Calculations on Rb3ZnBr5 (Pnma, #62) with r2SCAN+rVV10 and r2SCAN yield an electron Fröhlich parameter α_e of 3.72, a polaron binding energy for electrons of 55 meV, an e⁻ polaron eff. mass of 0.86 m_0, a dimensionless Fröhlich hole–phonon coupling constant of 9.69 and a mean LO phonon frequency ω_LO of 14 meV.